r2SCAN run on La4NiIr2 [C2/m, #12] finished: C44 = 19.3 GPa, C55 = 13.1 GPa, C66 = 15.1 GPa, C15 = -9.9 GPa, C25 = -0.1 GPa, C35 = -2.8 GPa
r2SCAN run on NaSr2OsO6 [P2_1/c, #14] finished: C46 = 3.7 GPa